hexagonal HfInH (space group P-6m2, No. 187) / r2SCAN / lightness in the CIE L*a*b* color space 73 / a* value 3 / b* coordinate in CIELAB colour space 3 / CIELAB chroma C* 5
zinc-blende SiC, hydrogen-carbon pair (H_i–C_Si) / r2SCAN / complex binding energy for C_Si^0 + H_i^+ → (C_Si-H_i)^+ (energy released on pairing) 1.61 eV
hexagonal Ta2GeC (space group P6_3/mmc, No. 194) / PET-OMat-S (machine-learned potential) / frequency of the lowest Γ-point optical mode (negative values denote imaginary frequencies) 65.86 1/cm
orthorhombic IrCuZn4 (space group Cmcm, No. 63) / r2SCAN / Ir 5d PDOS at E_F (states/eV/Ir atom) 0.39 / Cu 3d PDOS at E_F (states/eV/Cu atom) 0.062 / Zn 3d PDOS at E_F (states/eV/Zn atom) 0.007